Simulation summary

formula  symmetry  method  result
Ag2 Ba1 P2  I4/mmm  DFT-r2SCAN  unit cell volume 213.8 Å³; number of atoms in the cell 10
ordered Ca₀.₅Sr₀.₅Se₀.₅Te₀.₅  R3m  SCAN+rVV10  volume of the unit cell (hexagonal axes) 376.1 Å³; number of atoms in the cell 12
In1 Sn1 Te1  R-3m  DFT-r2SCAN  cell volume (hexagonal axes, Z = 6) 667.4 Å³
Au1 Te4 Y5  P-1  DFT-r2SCAN  cell volume (20 atoms) 583.4 Å³